Compound; Symmetry; Functional; Result
trigonal KBa2Pd; P-3m1; r2SCAN+rVV10; "conventional cell volume 207.8 Å³; number of atoms in the cell 4"
orthorhombic VO[BO2F(OH)]; P2_12_12_1; r2SCAN+U+rVV10; "unit cell volume 299.5 Å³; number of atoms in the cell 32; volume per atom 9.360 Å³"
hexagonal Ti6CoGa2; P-62m; r2SCAN meta-GGA; "unit cell volume (9 atoms) 142.8 Å³; volume per atom 15.87 Å³"
tetragonal MgAu2SiS4; I-42m; DFT (PBEsol); volume of the conventional unit cell (Z = 2) 332.8 Å³
hexagonal silicon carbide; P-6m2; DFT-LDA; volume of the unit cell (2 atoms) 17.72 Å³
monoclinic LiHf2Ti4C3S6; C2/m; r2SCAN meta-GGA; "volume of the conventional unit cell (32 atoms) 509.4 Å³; volume per atom 15.92 Å³"
orthorhombic K2PdS2; Immm; DFT (PBEsol); "unit cell volume (10 atoms) 235.6 Å³; volume per atom 23.56 Å³"
cubic MgIr2Sn; Fm-3m; DFT (PBE); volume of the unit cell (16 atoms) 257.9 Å³